First-principles data

hexagonal Y3Mg3ZnGa2 (space group P-62m)
functional: r²SCAN
states at the Fermi level: 0.39 per eV per atom

monoclinic Sr2Pt5B4 (space group C2/m)
functional: r²SCAN
states at the Fermi level: 0.22 per eV per atom